{"compound": "NbV5(PO4)6", "space_group": "P1", "method": "r2SCAN+U", "magnetization [T]": 0.052}
{"compound": "intermetallic ScZnIn2", "space_group": "P4/mmm", "method": "vdW-DF", "remark": "doubtful: it includes the strain energy of another functional's geometry", "enthalpy of formation [eV/atom]": -0.23}
{"compound": "SnS2 monolayer in contact with Bi(01-12)", "method": "r2SCAN+rVV10", "unrelaxed interfacial cleavage energy [J/m^2]": 0.338, "interfacial separation d_int [Å]": 3.39, "work function Φ of the contact [eV]": 4.29}
{"compound": "K2MoOCl5", "space_group": "Pnma", "method": "hybrid DFT (HSE06)", "largest unsigned sphere-projected magnetic moment among molybdenum sites [μ_B]": 0.40}
{"compound": "titanium oxide (Ti3O)", "space_group": "P312", "system": "evaluated at temperature T = 300 K", "method": "DFT (r2SCAN)", "median free path of the heat carriers [nm]": 50, "median heat-carrier speed [km s⁻¹]": 4.0, "median lifetime of the phonons responsible for heat conduction [ps]": 12}
{"compound": "Ni2NbSb", "space_group": "P63/mmc", "method": "DFT (r2SCAN)", "ε_1 at 633 nm": 17, "imaginary permittivity ε″ at 633 nm": 27}
{"compound": "CsRb2K(TeO3)2", "space_group": "P321", "method": "DFT (r2SCAN)", "d_NN(Te–O) [Å]": 1.86, "d_NN(K–O) [Å]": 2.72, "d_NN(Rb–O) [Å]": 2.98, "d_NN(Cs–O) [Å]": 3.11}
{"compound": "titanium molybdenum silicide (Ti3MoSi2)", "space_group": "Cmmm", "method": "MS1", "remark": "doubtful: it includes the strain energy of another functional's geometry", "enthalpy of formation [eV/atom]": -0.49}
{"compound": "Cu6Au2Ga", "space_group": "C2/m", "method": "DFT (r2SCAN)", "DOS(E_F) [per eV per atom]": 0.27}
{"compound": "CsNiO2", "space_group": "C2/m", "method": "r2SCAN+U", "magnetization [T]": 0.13}
{"compound": "hexagonal delafossite copper scandium oxide", "system": "O 1s core-level photoemission", "method": "hybrid DFT (HSE06)", "binding energy with respect to the top of the valence band [eV]": 528.29}
{"compound": "(010) Tutton's salt Cs2Mn(SO4)2·6H2O surface", "system": "terminated by O over OH", "method": "r2SCAN+U", "γ_surf [J/m^2]": 0.31}